First-principles data

DFT-HSE06 run on Ca3SiO (space group Imma), H_O, 1/6 substitution (remark: doubtful: it includes the strain energy of another functional's geometry) finished: substitutional energy = 6.44 eV
DFT-PBEsol run on intermetallic HfCo5 (space group F-43m), Rh_Co (16-fold site), 1/20 substitution finished: substitutional energy = -0.66 eV
DFT-PBEsol run on δ-SnAu (space group P6_3/mmc), Cu_Au, 1/16 substitution finished: substitutional energy = 0.31 eV
DFT-HSE06 run on intermetallic V7Ni (space group I4/mmm), Co_Ni, 1/4 substitution (remark: doubtful: it includes the strain energy of another functional's geometry) finished: substitutional energy = 0.10 eV
MACE-MPA-0 (machine-learned potential) run on Ca3Pd4Al4 (space group I-42m), Ni substituting for Pd, 1 in 12 finished: substitutional energy = 0.98 eV
DFT-r2SCAN run on nickel silicide Ni2Si (space group P-62m), In_Si (11-fold site), 1/9 substitution finished: substitutional energy = 1.89 eV
DFT-r2SCAN run on TiZnSiO5 (space group Cc), Sb_Si, 1/4 substitution finished: substitutional energy = 6.72 eV
rVV10 run on 2H-WSe2, Ni_W, 1/18 substitution (remark: doubtful) finished: substitutional energy = 3.19 eV